Calculated properties

formula & space group & case & method & remark & result \\
\hline
Zn$_2$Au$_8$Ag & No. 12 & - & DFT-r2SCAN & - & formation energy -0.12 eV/atom \\
DyI$_3$O$_9$ & No. 14 & O interstitial (O$_{\mathrm{i}}$), host decomposition products as atomic reservoirs & r2SCAN with HSE06 band edges & - & formation energy with Fermi level in mid gap 1.71 eV \\
cubic barium fluoride (110) covered by orthorhombic niobium monoboride (010) & - & - & r2SCAN+rVV10 & this method failed a lab check: work of separation & work of separation 0.82 J/m² \\
Pu(SeO3)2 & P21/c & - & DFT-r2SCAN & - & energy above hull 0.0 meV/atom; cohesive energy 4.54 eV/atom; density 6.27 g/cm³; formation energy with spin-orbit coupling -1.739 eV/atom \\
HfCr2Al5 & C2/m & Nb substituting for Hf, 1 in 4 & DFT-r2SCAN & - & lattice constant a 5.646 Å; lattice constant b 5.649 Å; lattice constant c 8.376 Å; mean distance from the doped site to its 12 nearest neighbours 2.863 Å; change in volume per atom 4.283 % \\
Mo$_5$As$_4$ & No. 87 & - & DFT-r2SCAN & - & elastic constant (C11) 264 GPa; elastic constant (C12) 138 GPa; elastic constant (C13) 96.8 GPa; elastic constant (C33) 266 GPa; elastic constant (C44) 104 GPa; elastic constant (C66) 114 GPa \\
diopside-type MgCaGe$_2$O$_6$ & - & holes & r2SCAN+SOC & - & Seebeck coefficient at 900 K (doping 1e+18 per cm³) 807 μV/K; Seebeck coefficient at 900 K (doping 1e+19 per cm³) 609 μV/K; Seebeck coefficient at 900 K (doping 1e+20 per cm³) 411 μV/K; Seebeck coefficient at 900 K (doping 1e+21 per cm³) 215 μV/K \\
Ga$_9$K$_2$Fr & No. 119 & - & DFT-r2SCAN & - & mean electron effective mass 0.44 m_e \\
Y5Se2S5 & C2/m & - & DFT-r2SCAN & - & mean Bader basin volume (Y) 15.0 Å³; mean Bader basin volume (Se) 32.8 Å³; mean Bader basin volume (S) 29.1 Å³ \\
MnMg$_2$N$_3$ & No. 36 & - & r2SCAN and HSE06 & - & elastic constant (C44) 87.1 GPa; elastic constant (C55) 80.5 GPa; elastic constant (C66) 54.9 GPa \\
Fe$_9$NbTa$_2$ & No. 166 & neutral Nb-on-Fe antisite defect (Nb$_{\mathrm{Fe}}$) (site 2 of 3), 36-atom simulation cell & DFT-r2SCAN & - & mean outward shift of the defect site's first shell of neighbours 0.059 Å; largest shift of a host atom 0.119 Å \\
anosovite-type tantalum(V) nitride (110) covered by hexagonal molybdenum diselenide (0001) & - & - & r2SCAN+rVV10 & - & work of separation 0.54 J/m²; shortest distance across 2.88 Å; interface dipole -0.47 eV \\
VNa$_6$Br$_6$Cl$_2$ & No. 225 & - & r2SCAN+SOC & - & orbital moments (spins along c, V) -0.007 μB; orbital moments (spins along a, V) -0.007 μB \\
MnCa$_2$SrBr$_8$ & No. 10 & - & r2SCAN+U+rVV10 & - & net magnetic moment 0.00 μB/atom \\
Cs$_2$PtC$_4$N$_4$Cl$_2$ & No. 15 & - & DFT-r2SCAN & - & electron density of states mass 3.3 m_e; effective density of conduction states at 300 K 1.5e+20 per cm³; distance to the next conduction band 0.01 eV; hole mass 8.9 m_e; hole density of states mass 10 m_e; effective density of valence states at 300 K 8e+20 per cm³ \\
PtRhTa & No. 44 & - & DFT-r2SCAN & - & field gradient's asymmetry (Ta) 0.68; field gradient Vzz (Rh) -6.26 ×10²¹ V/m²; field gradient's asymmetry (Rh) 0.86 \\
GaAgPdHf & No. 216 & - & vdW-DF2 & without LO-TO splitting & highest zone-center phonon frequency 123 cm-1 \\
Ge$_3$O$_4$ & No. 135 & H at an interstitial site (H$_{\mathrm{i}}$), growth conditions most conducive to defect formation & r2SCAN with HSE06 band edges & - & formation energy with Fermi level at valence band top (charge +1) -0.11 eV; formation energy with Fermi level at valence band top (charge 0) 2.21 eV; formation energy with Fermi level at valence band top (charge -1) 3.73 eV \\
Ag$_4$CuMg$_5$ & No. 123 & - & DFT-r2SCAN & - & interband ε2 (3 eV) 3.9; interband ε2 (5 eV) 2.4 \\
Mn2CoPb & F-43m & - & RPA@PBEsol & doubtful: it includes the strain energy of another functional's geometry & formation energy 0.25 eV/atom \\
AlZnTlF$_6$ & No. 74 & - & DFT-r2SCAN & - & field gradient Vzz (Tl) -3.79 ×10²¹ V/m²; field gradient's asymmetry (Tl) 0.22; field gradient Vzz (Zn) -2.67 ×10²¹ V/m²; field gradient's asymmetry (Zn) 0.80; quadrupole coupling size (Zn) 7.88 MHz; highest NQR line (Zn) 2.16 MHz \\
Hf2TiS4Se2 & Cm & -0.5% biaxial strain in the (001) plane & r2SCAN+D3(BJ) & - & volume 22.0 Å³/atom \\
SrZnMn(PO4)2 & P-1 & - & r2SCAN+U & - & highest phonon frequency 1176 cm-1; highest longitudinal phonon frequency at gamma 1175 cm-1; mean phonon frequency 444 cm-1; Debye temperature of the mean phonon frequency 852 K; widest phonon gap 277 cm-1; zero point energy 82.6 meV/atom \\
NbOI2 & C2 & at 600 K & r2SCAN+rVV10 & - & median speed (heat carriers along the best direction) 4.1 km/s; median lifetime (heat carriers along the best direction) 3.1 ps \\